Simulation summary

SnGe (space group R-3m, No. 166) by GGA-PBE => cell volume V (hexagonal axes) 364.1 Å³, number of formula units Z 6
NaCl by GGA-PBE => cell volume V (8 atoms) 183.1 Å³
cubic BAs by GGA-PBE => unit-cell volume (Z = 4) 111.7 Å³, volume per atom 13.97 Å³
Ni3In2Bi2 (space group C2/m, No. 12) by BLYP (remark: doubtful: it relaxed to a cell whose proportions differ from the given one's by over 8%) => cell volume (14 atoms) 313.4 Å³
Zn2Mo3O8 (space group P63mc) by r2SCAN+U => volume of the conventional unit cell 286.0 Å³, number of atoms in the cell 26, volume per atom 11.00 Å³
ScRuRhGa (space group F-43m, No. 216) by HISS => unit-cell volume 234.2 Å³, number of atoms in the cell 16, volume per atom 14.64 Å³
Rh7Si (space group Fm-3m, No. 225) by N12 => unit cell volume 431.0 Å³, number of formula units Z 4
Cs2YAcS4 (space group P2/m) by GGA-PBEsol => conventional cell volume 247.2 Å³, number of formula units Z 1, volume per atom 30.90 Å³
TiTaNb2C2 (space group P3m1) by PET-OMAD-S (machine-learned potential) => volume of the conventional unit cell (Z = 1) 81.06 Å³, volume per atom 13.51 Å³
Hg3SiO2F6 (space group P-3m1, No. 164) by r2SCAN+rVV10 => conventional cell volume (12 atoms) 181.8 Å³
Ba5In2Ge (space group I4/mcm) by r²SCAN => volume of the unit cell (Z = 4) 1361 Å³
Th3PtCd5 (space group P-62m, No. 189) by GGA-PBEsol => cell volume (9 atoms) 216.4 Å³
TmAl3 (space group Pm-3m) by r²SCAN => conventional cell volume (4 atoms) 74.11 Å³
LaYO2(CN2) (space group P3m1, No. 156) by r²SCAN => volume of the unit cell (7 atoms) 107.0 Å³
LiTl3Zr2S6 (space group C2/m) by r²SCAN => unit cell volume 563.0 Å³, number of atoms in the cell 24, volume per atom 23.46 Å³
Mo2S3 (space group P21/m) by GFN1-xTB (tight binding) (remark: doubtful: it relaxed to a cell whose proportions differ from the given one's by over 8%) => unit cell volume (Z = 2) 187.4 Å³, volume per atom 18.74 Å³